Ga4SbAs3 [P-43m], Sb on Ga's site, in the growth that favours it most by r2SCAN+rVV10 with HSE06 band edges (remark: further charges may be stable) → formation energy with Fermi level in mid gap 1.69 eV
BaB2Se4 [Cccm], K on Ba's site, in the growth that favours it most by r2SCAN+rVV10 with HSE06 band edges (remark: further charges may be stable) → formation energy with Fermi level in mid gap -0.07 eV
ZrTiO4 [P2/c], Ti vacancy, in the growth that favours it most by r2SCAN with HSE06 band edges → formation energy with Fermi level in mid gap 4.57 eV
Ag2CdSiTe4 [No. 121], point defect Sm(Cd), in the growth environment that most promotes this defect by r2SCAN+rVV10 with HSE06 band edges → formation energy with Fermi level in mid gap 1.61 eV
Pb2NbO2(SeO3)2Cl [No. 4], point defect V(Cl), in the growth environment that most promotes this defect by r2SCAN with HSE06 band edges (remark: further charges may be stable) → formation energy with Fermi level in mid gap 0.34 eV
lanthanum bismuth selenide LaBi3Se6 [No. 11], point defect Se(Bi), Wyckoff 2e, fractional coordinates (0.97, 0.25, 0.69), defect formation energy minimized over allowed chemical potentials by r2SCAN+rVV10 with HSE06 band edges (remark: further charges may be stable) → formation energy with Fermi level in mid gap 2.31 eV
SrSF [No. 64], point defect V(S), in the growth environment that most promotes this defect by r2SCAN with HSE06 band edges → formation energy with Fermi level in mid gap 0.78 eV
thorium nitride bromide (ThNBr) [No. 129], point defect N(Br), in the growth environment that most promotes this defect by r2SCAN+rVV10 with HSE06 band edges (remark: further charges may be stable) → formation energy with Fermi level in mid gap 2.68 eV
half-Heusler TbPtSb, point defect As(Sb), in the growth environment that most promotes this defect by r2SCAN with HSE06 band edges → formation energy with Fermi level in mid gap 0.43 eV
chalcopyrite copper indium sulfide, point defect V(S), in the growth environment that most promotes this defect by r2SCAN with HSE06 band edges → formation energy with Fermi level in mid gap 1.03 eV
C4H5AgN2 [P21/c], O on N's site, site 4e at 0.34 0.75 0.36, in equilibrium with the phases into which the crystal would decompose by r2SCAN+rVV10 with HSE06 band edges (remark: further charges may be stable) → formation energy with Fermi level in mid gap 3.41 eV
calcium tartrate (C4H4CaO6) [No. 15], point defect V(O), 8f (0.1, 0.46, 0.8), at equilibrium with the competing phases the host would decompose into by r2SCAN+rVV10 with HSE06 band edges → formation energy with Fermi level in mid gap 0.38 eV
thulium oxyiodide (TmOI) [No. 129], point defect Se(I), in the growth environment that most promotes this defect by r2SCAN+rVV10 with HSE06 band edges → formation energy with Fermi level in mid gap 0.76 eV
Cu2CdSiTe2Se2 [No. 42], point defect In(Cd), in the growth environment that most promotes this defect by r2SCAN+rVV10 with HSE06 band edges → formation energy with Fermi level in mid gap 0.58 eV
HgInAsSe [No. 160], point defect Se(As), in the growth environment that most promotes this defect by r2SCAN+rVV10 with HSE06 band edges (remark: Its formation energy is below zero at every Fermi level, so either the crystal takes up this defect in bulk, or a competing phase that would limit it isn't listed) → formation energy with Fermi level in mid gap -0.26 eV
CaHfTi2O7 [P-1], Pm on Ca's site, site 2i at 0.25 0.5 0.5, in the growth that favours it most by r2SCAN with HSE06 band edges (remark: further charges may be stable) → formation energy with Fermi level in mid gap -1.70 eV